{"formula": "MnAt₂", "sg": "C2/m", "case": "neutral interstitial copper (Cuᵢ), 36-atom supercell", "xc": "r²SCAN+rVV10", "max. displacement of host atoms [Å]": 0.064}